First-principles data

[r2SCAN+rVV10] FrLiMgSe2 [I-4m2]: highest ν_NQR(Mg) = 1.11 MHz, principal EFG component V_zz at the Se site = 5.98 ×10²¹ V/m², EFG asymmetry parameter η at the Se site = 0.74
[r2SCAN+rVV10] C9H13FN6O3 [P-1]: E_hull = 142 meV/atom, cohesive energy of the solid = 4.73 eV per atom, volumetric mass density = 1.64 g/cm^3
[r²SCAN] SrAu3Si [I4mm]: N(E_F) with SOC = 0.36 per eV per atom
[r2SCANh] CuHgMn2O6 [C2/m]: highest magnetic moment on any atom = 2.55 μB, μ_0M_s = 0.00 T
[r²SCAN] CaYZn10 [Pmmm]: Bader partial charge averaged over Ca sites = 1.36 e, Bader partial charge averaged over Y sites = 1.64 e, Bader partial charge averaged over Zn sites = -0.30 e
[r²SCAN] Sr3Al2HfO8 [P-3m1]: compression modulus = 116 GPa
[r²SCAN] Ru2AlGe [Fm-3m]: Re ε_r at 633 nm wavelength = 7.0, ε_2 at 633 nm = 5.7
[r²SCAN] Y2MgAu4Si3 [P-4m2]: compression modulus = 114 GPa
[HSE06] Cs3Ca2CuCl9 [C2/m]: computed E_g (direct) = 2.63 eV
[r2SCAN+U] SrLaMnNbO6 [Pc]: principal EFG component V_zz at the Nb site = -1.24 ×10²¹ V/m², EFG asymmetry parameter η at the Nb site = 0.70, magnitude of the Nb quadrupole coupling constant = 9.58 MHz, highest ν_NQR(Nb) = 1.53 MHz
[r2SCAN with HSE06 band edges] CdZn7Se8 [F-43m], Zn on Cd's site, in the growth that favours it most (remark: Its formation energy is below zero at every Fermi level, so either the crystal takes up this defect in bulk, or a competing phase that would limit it isn't listed): defect formation energy with E_F halfway between the VBM and CBM = -0.24 eV
[r²SCAN] Na8LiSr(CN2)5(N3) [P4/mmm]: mean atomic volume = 13.8 A^3/atom
[PBEsol+DMFT] LaMn4Al8 [C2/m] (remark: not the ground state): maximum dynamically screened moment of a d shell in the paramagnetic state = 2.323 μB, largest unscreened (instantaneous) d-shell local moment = 2.847 μB
[r2SCAN with HSE06 band edges] Zn4BeS5 [I-4m2], S antisite on the Zn site (S_Zn), 4e Wyckoff site, (x, y, z) = (0, 0, 0.41): charge-state transition level (-/2-) referenced to the VBM = 2.10 eV, charge-state transition level (-/2-) under the CBM = 1.65 eV
[r2SCAN+SOC] Ag3SiF7 [Cm], electrons in the conduction band: S (900 K, doping 1e+18 cm⁻³) = -574 μV/K, S (900 K, doping 1e+19 cm⁻³) = -377 μV/K, S (900 K, doping 1e+20 cm⁻³) = -189 μV/K
[r2SCAN+U] Ba2CaFeO6 [Fm-3m], at 600 K (remark: metallic, and in good metals electrons carry most of the heat; the lattice part leaves out scattering by electrons, so may be too high): lattice thermal conductivity κ_L = 2.1 W/mK, lattice thermal conductivity κ_l in the absence of isotopic disorder = 2.1 W/mK, lattice thermal conductivity at a grain size of 100 nm = 1.6 W/mK, lattice thermal diffusivity (D_lat) = 0.75 mm²/s, constant-volume heat capacity = 2.82 MJ/(m³ K), heat-capacity-weighted mean anharmonic linewidth relative to frequency (%) = 7.4
[r2SCAN+rVV10] WS2(0001) on Cu2WS4(001): work of separation per unit area = 0.29 J/m2, closest atomic contact across the interface = 3.42 Å, interfacial dipole energy = 0.02 eV
[r²SCAN] Ba2Sr3Al9 [R-3m]: Ba 5d contribution to N(E_F) in states per eV per Ba atom = 0.62, Sr 4d contribution to N(E_F) in states per eV per Sr atom = 0.46, Al 3p contribution to N(E_F) in states per eV per Al atom = 0.40
[r²SCAN] Au8In2Si [Cm]: mean atomic volume = 19.0 A^3/atom
[r²SCAN] inverse spinel MgGa2O4 [Imma]: Mg root mean square displacement (1D RMSD) at 0 K = 0.046 Å, Ga root mean square displacement (1D RMSD) at 0 K = 0.035 Å, O root mean square displacement (1D RMSD) at 0 K = 0.050 Å
[r2SCAN shifted to the HSE06 gap] Ba3In2PuO9 [P-3m1]: long-wavelength index of refraction = 2.10, high-frequency dielectric constant = 4.42, RI at 589 nm = 2.19, optical anisotropy Δn in the long-wavelength limit = 0.012, birefringence (λ = 589 nm) = 0.012, energy at which direct absorption first reaches 1 per micrometre = 2.50 eV
[r2SCAN with HSE06 band edges] hexagonal perovskite BaNiO3, Co incorporated on the Ni sublattice (Co_Ni): zero-phonon line for electron capture in charge state +1 = 1.93 eV, Franck-Condon shift d_FC for capture of an electron by a center of charge +1 = 0.51 eV, average phonon energy ⟨ħω⟩ for electron trapping at a defect of charge +1 = 50 meV, S (Huang–Rhys, lower bound) for e⁻ capture at q = +1 = 10.2, classical electron capture barrier for charge state +1 = 0.98 eV, vertical emission energy for radiative electron capture by the +1 state = 1.42 eV
[r2SCAN+rVV10 with HSE06 band edges] Si-terminated La2SiO5(010) (X1 oxyorthosilicate structure)–CuAu(101) interface: n-type Schottky barrier height = 2.61 eV
[HSE06] SrLaMo2O8 [I-4]: computed bandgap energy = 1.52 eV
[r²SCAN] ScNi2Al [P63/mmc]: interband imaginary permittivity ε″ at 0.5 eV = 49, interband imaginary permittivity ε″ at 0.75 eV = 17, interband imaginary permittivity ε″ at 1 eV = 11, interband imaginary permittivity ε″ at 1.25 eV = 21, interband imaginary permittivity ε″ at 1.5 eV = 23, interband imaginary permittivity ε″ at 2 eV = 15
[HSE06] GaN, pair made of O incorporated on the N sublattice and a F interstitial defect (O_N–F_i) (remark: O_N–F_i(+2) can rearrange into a lower defect): metastable charge-state transition level (2+/+) referenced to the VBM = 0.22 eV, metastable charge-state transition level (2+/+) under the CBM = 2.98 eV
[r2SCAN+rVV10] glassy Ge35Te26Se21Ga18 (remark: a learned potential made the glass): high-frequency dielectric constant = 13.1, ε(0) = 21.4
[GGA-PBEsol] ScPtCo2 [P4/mmm], spiral order, spins rotating in 90° steps: magnetic moment = 0.00 Bohr magnetons per atom
[r2SCAN+rVV10 shifted to the HSE06 gap] C14H11ClN2O4S [P21]: long-wavelength index of refraction = 1.80, high-frequency dielectric constant = 3.22, RI at 589 nm = 1.84, optical anisotropy Δn in the long-wavelength limit = 0.209, birefringence (λ = 589 nm) = 0.236, Abbe no. = 23
[r²SCAN] AuNp(PO4)2 [P-1]: effective mass of electrons = 11.00 m₀
[GGA-PBEsol] Sc3SbTe [Pnma]: magnetic moment = 0.00 Bohr magnetons per atom
[r2SCAN+rVV10] Rb3Sb2OCl10 [I4/mmm]: formation energy = -1.56 eV per atom